When CrF₆Ge₂ (space group C2/c) is calculated with r²SCAN+U+rVV10, the computed bandgap energy is 2.55 eV.

When S₃Sb₄SeTe₂ (space group Pmc2₁) is calculated with DD-r²SCANH with spin-orbit coupling, the computed bandgap energy is 0.89 eV.

We ran HSEsol on CrRu2Rh6 (space group C2/m) (+1.2% biaxial strain in the (001) plane) and found that its computed bandgap energy is 0.00 eV.

We ran DFT-r2SCAN on As₃CsO₈ (space group C2/c) and found that its computed bandgap energy is 3.35 eV.

When scandium chromium neptunium oxide (Sc₂CrNpO₈) (space group Cmmm) is calculated with DFT-HSE06, the computed bandgap energy is 2.41 eV.

We ran DFT-HSE06 on magnesium indium fluoride (MgInF₃) (space group C2/m) and found that its computed bandgap energy is 2.89 eV.

When Mg2Hg2Se3Te (space group P3m1) (+2% biaxial strain in the (0001) plane) is calculated with HSEsol, the computed bandgap energy is 0.77 eV.

We ran DSH on tin magnesium selenide (SnMgSe₂) (space group Pmmn) and found that its computed bandgap energy is 1.30 eV.